Computed values

Crystal & Space group & Theory & Result \\
\hline
TaNb$_{2}$CO$_{2}$ & #8 & PET-OMat-S (machine-learned potential) & volume of the conventional unit cell (Z = 2) 137.6 Å³; volume per atom 11.46 Å³ \\
Ta$_{2}$RuAl$_{3}$ & #194 & DFT (PBEsol) & conventional cell volume 181.3 Å³; number of atoms in the cell 12 \\
HfPdCu$_{4}$ & #216 & r2SCAN meta-GGA & cell volume (24 atoms) 319.0 Å³ \\
In$_{4}$LaY & #216 & r²SCAN+SOC & unit cell volume 629.3 Å³; number of atoms in the cell 24 \\
In3BN4 & P-43m & HSE06 hybrid DFT & cell volume (8 atoms) 98.94 Å³; volume per atom 12.37 Å³ \\
CrF$_{3}$ & #182 & r²SCAN+U & unit-cell volume 88.00 Å³; number of atoms in the cell 8; volume per atom 11.00 Å³ \\
B1 ZnO & - & PET-MAD-S 1.6 (machine-learned potential) & unit cell volume (8 atoms) 77.48 Å³ \\
ZrNb$_{2}$C$_{2}$ & #166 & r2SCAN meta-GGA & cell volume (hexagonal axes, 15 atoms) 205.7 Å³ \\
BaMoO4 & P21/m & DFT-LDA & unit cell volume 189.2 Å³; number of atoms in the cell 12; volume per atom 15.77 Å³ \\
Zn$_{2}$SSe & #156 & PET-OMat-S (machine-learned potential) & volume of the unit cell (12 atoms) 262.7 Å³ \\
SrNbPS$_{2}$ & #123 & MS-PBEl & unit cell volume 115.6 Å³; number of atoms in the cell 5 \\
TiAsO$_{3}$ & #5 & r²SCAN+U+rVV10 & cell volume V (120 atoms) 1604 Å³ \\
MgWB & #63 & r2SCAN meta-GGA & unit-cell volume (12 atoms) 161.0 Å³ \\
Ge2In2O5 & P-3m1 & r²SCAN+rVV10 & unit cell volume 119.5 Å³; number of formula units Z 1 \\
AsP$_{3}$ & #8 & r²SCAN+rVV10 & unit cell volume 165.4 Å³; number of formula units Z 2 \\
BaAg$_{2}$GeS$_{2}$Te$_{2}$ & #5 & HISS+SOC & cell volume 455.5 Å³; number of formula units Z 2 \\
HfZr3Si8 & Cm & PET-OMAD-S (machine-learned potential) & unit cell volume 388.9 Å³; number of atoms in the cell 24 \\
LaTeS & P4/nmm & r²SCAN+rVV10 & cell volume (Z = 2) 162.1 Å³ \\
K$_{8}$Ni$_{2}$Mo$_{3}$O$_{16}$ & #1 & r²SCAN+U & unit cell volume 556.2 Å³; number of formula units Z 1; volume per atom 19.18 Å³ \\
ScAlN$_{2}$ & #141 & MACE-MPA-0 (machine-learned potential) & volume of the unit cell 160.7 Å³; number of formula units Z 4 \\
In2Ga2P3As & R3m & PET-OMat-S+D3(BJ) (machine-learned potential) & unit cell volume (hexagonal axes, 24 atoms) 565.2 Å³ \\
Cs$_{3}$InF$_{4}$ & #160 & PET-MAD-S 1.6+D3(BJ) (machine-learned potential) & conventional cell volume (hexagonal axes, 24 atoms) 625.8 Å³ \\
Rh$_{2}$CoPb & #139 & PET-OMat-S (machine-learned potential) & conventional cell volume 125.1 Å³; number of atoms in the cell 8 \\
Fe$_{2}$CoAl & #123 & DFT (PBEsol) & unit cell volume 45.31 Å³; number of formula units Z 1 \\
HfIrCu & Cmcm & PET-OMat-S (machine-learned potential) & unit cell volume 195.7 Å³; number of atoms in the cell 12 \\
Nb$_{5}$GaSb$_{2}$ & #140 & r2SCAN meta-GGA & unit cell volume 584.3 Å³; number of atoms in the cell 32 \\
AlSe & #166 & SCAN+rVV10 & unit cell volume (hexagonal axes) 301.2 Å³; number of formula units Z 6 \\
Mg$_{4}$Pd$_{5}$As$_{4}$ & #215 & r2SCAN meta-GGA & volume of the unit cell 228.5 Å³; number of formula units Z 1; volume per atom 17.58 Å³ \\
Ag2Pd2AuSn & P1 & HSE06 hybrid DFT & unit cell volume (6 atoms) 102.9 Å³; volume per atom 17.16 Å³ \\
Eu2RuSi3 & P6/mmm & PBE+U & unit cell volume 266.5 Å³; number of formula units Z 2 \\
MgSr & #221 & DFT-LDA & unit cell volume 67.03 Å³; number of atoms in the cell 2 \\
SrMgPt$_{6}$O$_{8}$ & #200 & MACE-MPA-0 (machine-learned potential) & unit cell volume 199.3 Å³; number of atoms in the cell 16; volume per atom 12.45 Å³ \\